Simulation summary

Task: estimate the r2SCAN result for Ag2PbGeS4 (Ama2, No. 40).
Answer: S_vib(50 K) 72.0 J/(mol K), S_vib(100 K) 144.8 J/(mol K), S_vib(200 K) 249.6 J/(mol K), S_vib(298 K) 321.6 J/(mol K), S_vib(600 K) 455.2 J/(mol K) and S_vib(1000 K) 556.0 J/(mol K)